1. Sc5In6 (Immm): r2SCAN C44 50.1 GPa, C55 7.6 GPa, C66 51.6 GPa
2. NaPaF5 (C2/c, monoclinic): r2SCAN E_hull 61 meV atom⁻¹, cohesive energy 5.48 eV atom⁻¹, density 4.70 g/cm^3, formation energy per atom including spin-orbit coupling -3.789 eV atom⁻¹
3. Ti6Be2C7 (R-3m, rhombohedral): r2SCAN mean atomic volume 9.5 A^3/atom
4. HfCrMn (Pm): r2SCAN magnetization 0.017 T, spin polarization ratio at the Fermi level 14 %
5. MgMn4Si8O22 (P1, triclinic): r2SCAN+U m*_DOS (electrons) 8.0 m_0, effective DOS N_c (T = 300 K) 5.7e+20 cm⁻³, separation between the lowest conduction band and the next one of the same spin 1.88 eV, spin splitting between the conduction band edges 0.02 eV, effective mass of a hole (m*_h) 4.4 m_0, hole DOS mass m_dh 4.9 m_0
6. CuNi5Se8 (F-43m, cubic): r2SCAN magnetization 0.071 T, spin polarization ratio at the Fermi level 67 %
7. Ba3Bi2Se6 (C2/m), Bi vacancy, site 4i at 0.37 0 0.45: r2SCAN+rVV10 with HSE06 band edges (remark: further charges may be stable) (1+/1-) level relative to the valence band maximum 0.61 eV, (1+/1-) level's depth below the conduction band minimum 0.62 eV, (1-/3-) level relative to the valence band maximum 0.96 eV, (1-/3-) level's depth below the conduction band minimum 0.28 eV
8. Sr2SnBiP (P2_1/m, monoclinic), holes in the valence band: r2SCAN with spin–orbit coupling (remark: The undoped crystal's own electrons and holes change the coefficient by 10 μV/K or more up to 10¹⁹ per cm³ at 600 K and up to 10²⁰ at 900 K, and the second set's often at heavier doping and lower temperature too. Those values, of which some even have their sign reversed, hang on the gap, and on giving electrons and holes the same relaxation time. r2SCAN usually makes a gap too narrow. HSE06 gives these bands a gap of 0.40 eV) maximum PF/τ at 300 K with a Seebeck coefficient of at least 100 μV/K in magnitude 4.7 ×10¹⁰ W/(m K² s)